Simulation summary

Within LDA, tetragonal intermetallic Ni5Cu in P4/mmm is found to have a magnetic moment of 2.62 μB per formula unit.
trigonal MnNiSe2 (manganese nickel selenide) in P-3m1 was studied in PBEsol+SOC (remark: doubtful), where its magnetic moment per formula unit equals 3.04 μB.
Within optB86b-vdW, monoclinic Nb2PtTe6 (niobium platinum telluride) in C2/m is found to have a total magnetic moment per formula unit of 0.00 μB.
hexagonal intermetallic Zr6CoBi2 in P-62m was studied in r²SCAN, where its total magnetic moment per formula unit equals 0.00 μB.
hexagonal BaNb2WSe6 (barium niobium tungsten selenide) in P-62m was studied in r2SCAN+rVV10, where its magnetic moment equals 0.00 μB/formula unit.
Within r²SCAN, orthorhombic intermetallic Zr7TiNi4 in Imma is found to have a net magnetic moment of 0.00 μB per formula unit.
hexagonal intermetallic KTl in P63/mmc was studied in optB86b-vdW, where its total magnetic moment per formula unit equals 0.00 μ_B.
Within r²SCAN, monoclinic intermetallic MnFeAu4Pd3 in Cm (remark: another spin order may be lower) is found to have a total spin moment of 8.18 μB/formula unit.
Within GGA-PBE, orthorhombic intermetallic Ba2CoGa3 in Fmmm (remark: another spin order may be lower) is found to have a total magnetic moment of 0.82 μB per formula unit.
Within r2SCAN+rVV10, Tl2HgCl8 in C2/m is found to have a total magnetic moment per formula unit of 0.00 μ_B.
B2 strontium oxide was studied in GGA-PBE, where its total spin moment per formula unit equals 0.00 μB.
trigonal MnN2O2 in P-3m1 was studied in rSCAN (remark: another spin order may be lower), where its net moment per formula unit equals 3.0 μB.
orthorhombic AsP in Cmc21 was studied in rev-vdW-DF2, where its magnetic moment equals 0.00 μB/formula unit.
Within GGA-PBE, tetragonal intermetallic KNa4 in I4/mmm is found to have a net moment per formula unit of 0.00 μB.
Within v2-sregTM, cubic intermetallic Mn6PtPd in Fm-3m (remark: another spin order may be lower) is found to have a magnetic moment per formula unit of 5.09 μB.
hexagonal Ni2BiTe (nickel bismuth telluride) in P-6m2 was studied in GGA-PBEsol, where its net magnetic moment equals 0.00 μB/formula unit.
Within GGA-PBEsol, Na3CrH6 in C2/m (remark: another spin order may be lower) is found to have a net moment of 3.0 μB/formula unit.
hexagonal CdTi4N3 (cadmium titanium nitride) in P63/mmc was studied in r²SCAN, where its magnetic moment equals 0.00 μB/formula unit.
MoPt3P5 in Pnma was studied in r2SCAN+rVV10, where its magnetic moment equals 0.00 μB/formula unit.
Within GGA-PBEsol, Mg2ScNi9 in R-3m is found to have a total magnetic moment per formula unit of 1.27 μ_B.
monoclinic MnFe7(PO4)8 in Pm was studied in r2SCAN+U (remark: the magnetic order is undecided), where its total magnetic moment per formula unit equals 1.00 μB.
Within r²SCAN, rhombohedral TaV2MoSe6 (tantalum vanadium molybdenum selenide) in R3 (remark: another spin order may be lower) is found to have a total spin moment per formula unit of 4.95 μB.
Within optB88-vdW, tetragonal thorium nitride iodide in P4/nmm is found to have a net moment per formula unit of 0.00 μB.
Within GGA-PBEsol, CoAu5 in Cmmm (remark: not the ground state) is found to have a total spin moment per formula unit of 1.67 μB.
Np2Pt2In in P4/mbm was studied in LDA (VWN) (remark: not the ground state), where its total magnetic moment equals 7.21 μB/formula unit.
tetragonal Li2AlSi2 (lithium aluminum silicide) in I41/amd was studied in r²SCAN, where its magnetic moment equals 0.00 μB per formula unit.
Within r2SCANh, monoclinic Zn2Si2AsP3 in Pc is found to have a net magnetic moment of 0.00 μB/formula unit.
monoclinic SrCdSb2 (strontium cadmium antimonide) in P21/m was studied in r2SCAN+rVV10, where its magnetic moment equals 0.00 μB per formula unit.
BaMo3Te3 in P63/m was studied in r2SCAN+rVV10, where its total magnetic moment equals 0.00 μB per formula unit.
orthorhombic La4GeSi in Pmmn was studied in r²SCAN, where its net moment equals 0.00 μB/formula unit.
Within r²SCAN, tetragonal TiNb4C4 (titanium niobium carbide) in I4/m is found to have a net magnetic moment of 0.00 μB per formula unit.
Within r2SCAN+rVV10, Pt5Bi4Te2 in P-3m1 is found to have a total magnetic moment of 0.00 μB/formula unit.